Simulation summary

| formula | space group | theory | result |
|---|---|---|---|
| monoclinic LaRaF5 | C2/c, No. 15 | DFT-r2SCAN | minimum lanthanum–fluorine bond distance d_min 2.40 Å; minimum radium–fluorine bond distance d_min 2.78 Å |
| Mo2N (001)/OsAs2 (101) interface | - | r²SCAN+rVV10 | minimum distance across the interface d_min 2.49 Å; interface dipole (ID) -1.17 eV |
| Mg2AgGe2 | P4/mbm | DFT-r2SCAN | V/N 19.1 A^3/atom |
| rhombohedral ordered MgSe0.5S0.5 | R-3m, No. 166 | DFT-r2SCAN | Fröhlich-model mass m* of valence-band holes 0.90 m_e; Fröhlich-model mass m* of conduction electrons 0.33 m_e |